Sc7AsS5 in Cmcm, (010) surface, ending in As over 2 S and 2 Sc by r2SCAN → tensile surface stress averaged over directions 0.3 N/m
Ba3Co(CN)3 in P6_3/m, (11-20) facet, top layer N, then Ba, CN and Ba by r2SCAN → tensile surface stress averaged over directions 0.7 N/m
In6Se7 in P2_1/m, (100) facet, top layer InSe, then Se by r2SCAN+rVV10 → tensile surface stress averaged over directions 0.5 N/m
SrLaGa3 in Cmcm, (110) surface, ending in La over Sr by r2SCAN → tensile surface stress averaged over directions 0.3 N/m
NiB in Cmcm, (010) surface, ending in Ni over B by r2SCAN → tensile surface stress averaged over directions 3.0 N/m
Er4Pt9Al24 in P-1, (010) facet, top layer Al, then PtAl by r2SCAN → tensile surface stress averaged over directions 1.8 N/m
rock-salt VN, (210) facet, top layer VN, then VN by r2SCAN → tensile surface stress averaged over directions 1.0 N/m
GaCrSnO6 in P4_2nm, (110) facet, top layer O, then 2 O by r2SCAN → tensile surface stress averaged over directions 1.5 N/m
Pd21Ge8 in I41/a, (110) surface, ending in Pd over Ge by r2SCAN → tensile surface stress averaged over directions 1.8 N/m
RbMnCl3·2H2O in P-1, (011) surface, ending in Rb over Cl by r2SCAN+U → tensile surface stress averaged over directions 0.2 N/m
Ga2GeS in I-42d, (110) facet, top layer Ga2GeS, then Ga2GeS by r2SCAN → tensile surface stress averaged over directions 0.6 N/m
Ti5Si3B in P63/mcm, (10-11) surface, ending in half a plane of Ti2B over TiSi by r2SCAN → tensile surface stress averaged over directions 1.4 N/m
antiperovskite Yb3SnO, (111) facet, top layer a half-occupied layer of O, then Yb3Sn by r2SCAN → tensile surface stress averaged over directions 0.3 N/m
ScRh2Ge in I4/mmm, (101) facet, top layer a half-occupied layer of Ge, then Rh by r2SCAN → tensile surface stress averaged over directions 0.9 N/m
Heusler CuAuZn2 in Fm-3m, (100) surface, ending in half a plane of Zn over CuAu by r2SCAN → tensile surface stress averaged over directions 1.7 N/m
L10 VPt, (100) facet, top layer a half-occupied layer of Pt, then V by r2SCAN → tensile surface stress averaged over directions 0.9 N/m
SmAuAl in Pnma, (100) facet, top layer Sm, then Al by r2SCAN → tensile surface stress averaged over directions 0.5 N/m
Sc5Zr4N10 in C2/m, (001) surface, ending in half a plane of N over ZrN by r2SCAN → tensile surface stress averaged over directions -0.6 N/m
CaPt4Au in F-43m, (100) facet, top layer a half-occupied layer of Au, then 2 Pt by r2SCAN → tensile surface stress averaged over directions 1.5 N/m
LaYCu2Si2 in P-3m1, (10-10) facet, top layer CuSi, then LaY by r2SCAN → tensile surface stress averaged over directions 0.1 N/m
Ba2NiOsO6 in Fm-3m, (111) facet, top layer a half-occupied layer of Ni, then BaO3 by r2SCAN → tensile surface stress averaged over directions -0.7 N/m
Zr3Fe3GaGe2 in P-62m, (10-10) facet, top layer Zr, then Ge by r2SCAN → tensile surface stress averaged over directions 1.6 N/m
In3GaP4 in P-43m, (210) surface, ending in half a plane of InGa over P by r2SCAN → tensile surface stress averaged over directions 0.8 N/m
cubic Laves phase CaPt2, (111) facet, top layer a half-occupied layer of Pt, then Ca by r2SCAN → tensile surface stress averaged over directions 2.4 N/m